First-principles data

r²SCAN+SOC run on C9H13NO6S (space group P21, No. 4) finished: valence-band spin-splitting energy = 0.00 meV, CB spin splitting = 0.00 meV
r²SCAN+SOC run on Sr2WN3 (space group P-1, No. 2) finished: valence-band spin-splitting energy = 0.00 meV, k-linear spin-splitting coefficient of the valence band = 0.00 eV Å, CB spin splitting = 0.00 meV, SOC-induced spin-splitting parameter α (conduction band) = 0.00 eV Å
r²SCAN+SOC run on C5H12Br3Cu2N (space group P-1) finished: valence-band spin-splitting energy = 0.00 meV, k-linear spin-splitting coefficient of the valence band = 0.00 eV Å, CB spin splitting = 0.00 meV, SOC-induced spin-splitting parameter α (conduction band) = 0.00 eV Å
r²SCAN+SOC run on K6SnI8 (space group Fm-3m) finished: valence-band spin-splitting energy = 0.00 meV, k-linear spin-splitting coefficient of the valence band = 0.00 eV Å, CB spin splitting = 0.00 meV, SOC-induced spin-splitting parameter α (conduction band) = 0.00 eV Å
r²SCAN+SOC run on Fr3Mg2H7 (space group I4/mmm, No. 139) finished: valence-band spin-splitting energy = 0.00 meV, k-linear spin-splitting coefficient of the valence band = 0.00 eV Å, CB spin splitting = 0.00 meV, SOC-induced spin-splitting parameter α (conduction band) = 0.00 eV Å
r²SCAN+SOC run on KPbScBr6 (space group P-31c, No. 163) finished: valence-band spin-splitting energy = 0.00 meV, k-linear spin-splitting coefficient of the valence band = 0.00 eV Å, CB spin splitting = 0.00 meV, SOC-induced spin-splitting parameter α (conduction band) = 0.00 eV Å
r²SCAN+SOC run on Ca2PbSnS4 (space group P2/m, No. 10) finished: valence-band spin-splitting energy = 0.00 meV, k-linear spin-splitting coefficient of the valence band = 0.00 eV Å, CB spin splitting = 0.00 meV, SOC-induced spin-splitting parameter α (conduction band) = 0.00 eV Å
r²SCAN+SOC run on CsYZnSe3 (space group Cmcm, No. 63) finished: valence-band spin-splitting energy = 0.00 meV, k-linear spin-splitting coefficient of the valence band = 0.00 eV Å, CB spin splitting = 0.00 meV, SOC-induced spin-splitting parameter α (conduction band) = 0.00 eV Å
r²SCAN+SOC run on FrMgP (space group P4/nmm, No. 129) finished: valence-band spin-splitting energy = 0.00 meV, k-linear spin-splitting coefficient of the valence band = 0.00 eV Å, CB spin splitting = 0.00 meV, SOC-induced spin-splitting parameter α (conduction band) = 0.00 eV Å
r²SCAN+SOC run on Rb2GaAlSe4 (space group Fddd, No. 70) finished: valence-band spin-splitting energy = 0.00 meV, k-linear spin-splitting coefficient of the valence band = 0.00 eV Å, CB spin splitting = 0.00 meV, SOC-induced spin-splitting parameter α (conduction band) = 0.00 eV Å
r²SCAN+SOC run on K5AuO2Se (space group P4/mmm) finished: valence-band spin-splitting energy = 0.00 meV, k-linear spin-splitting coefficient of the valence band = 0.00 eV Å, CB spin splitting = 0.00 meV, SOC-induced spin-splitting parameter α (conduction band) = 0.00 eV Å
r²SCAN+SOC run on HgGeBr2 (space group R3m, No. 160) finished: valence-band spin-splitting energy = 27 meV, CB spin splitting = 0.00 meV
r²SCAN+SOC run on Mg3In2S6 (space group P3m1, No. 156) finished: valence-band spin-splitting energy = 8 meV, CB spin splitting = 0.00 meV
r²SCAN+SOC run on BaB2S4 (space group Cccm, No. 66) finished: valence-band spin-splitting energy = 0.00 meV, k-linear spin-splitting coefficient of the valence band = 0.00 eV Å, CB spin splitting = 0.00 meV, SOC-induced spin-splitting parameter α (conduction band) = 0.00 eV Å
r²SCAN+SOC run on Ag3Hg2In3Te8 (space group P-4, No. 81) finished: valence-band spin-splitting energy = 0.00 meV, k-linear spin-splitting coefficient of the valence band = 0.17 eV Å, CB spin splitting = 0.00 meV, SOC-induced spin-splitting parameter α (conduction band) = 0.07 eV Å
r²SCAN+SOC run on Hg3SnTe2F6 (space group C2/m, No. 12) finished: valence-band spin-splitting energy = 0.00 meV, k-linear spin-splitting coefficient of the valence band = 0.00 eV Å, CB spin splitting = 0.00 meV, SOC-induced spin-splitting parameter α (conduction band) = 0.00 eV Å